Simulation summary

Task: estimate the r²SCAN result for SnGeSi2O8 [P3].
Answer: volume of the unit cell 213.7 Å³, number of formula units Z 1 and volume per atom 17.81 Å³

Q: What does r2SCAN+U give for Ca2Cr2O7 [C2/m]?
A: The volume of the unit cell is 319.0 Å³ and the number of atoms in the cell is 22.

Q: What does AM05 give for Mg4La2PtCd [Amm2]?
A: The volume of the unit cell (16 atoms) is 386.5 Å³.

Task: estimate the r²SCAN result for potassium metaphosphate [P2_1/c].
Answer: volume of the unit cell (Z = 12) 953.4 Å³ and volume per atom 15.89 Å³

Task: estimate the r²SCAN result for CaLa2SiO6 [R-3].
Answer: volume of the unit cell (hexagonal axes) 371.4 Å³ and number of atoms in the cell 30

Task: estimate the LDA result for CsPdH3 [P6_3/mmc].
Answer: volume of the unit cell (10 atoms) 167.6 Å³

Q: What does r2SCAN+rVV10 give for NaPaN2 [R-3m]?
A: The volume of the unit cell (hexagonal axes, Z = 3) is 184.1 Å³.

Q: What does r²SCAN give for Rb3Tl3CdF8 [R-3m]?
A: The volume of the unit cell (hexagonal axes) is 1009 Å³ and the number of formula units Z is 3.

Task: estimate the r²SCAN result for Li3AgCr2O8 [P-4].
Answer: volume of the unit cell (14 atoms) 186.6 Å³

Task: estimate the r2SCAN+D3(BJ) result for CuInCl4 [C2/m].
Answer: volume of the unit cell 271.9 Å³ and number of formula units Z 2

Q: What does GGA-PBEsol give for CaRuNiSi2 [I-4m2]?
A: The volume of the unit cell is 156.3 Å³ and the number of atoms in the cell is 10.

Q: What does MACE-MPA-0 (machine-learned potential) give for Hf3NbC4 [Pm-3m]?
A: The volume of the unit cell is 98.18 Å³, the number of atoms in the cell is 8 and the volume per atom is 12.27 Å³.

Task: estimate the HSE06+D3 result for beta-mercury(II) chromate.
Answer: volume of the unit cell (Z = 4) 351.4 Å³

Q: What does GGA-PBEsol give for Ba2CdO3 [P-3m1]?
A: The volume of the unit cell (6 atoms) is 107.0 Å³.

Task: estimate the r²SCAN result for barium hexathiodiphosphate(IV) [P2_1/c].
Answer: volume of the unit cell (20 atoms) 528.8 Å³ and volume per atom 26.44 Å³

Task: estimate the r²SCAN result for RuPdCuGa [Pmmm].
Answer: volume of the unit cell 53.38 Å³ and number of atoms in the cell 4